r2SCAN+rVV10 predicts that SiO2 (110) (I-42d) with a cubic LuMg (110) overlayer has a shortest film–substrate distance of 2.01 angstrom.
r2SCAN+rVV10 predicts that rhombohedral ScCl3 (0001) with a fcc Cu (111) overlayer has a shortest film–substrate distance of 3.15 angstrom and an interface dipole Δ of 0.446 eV.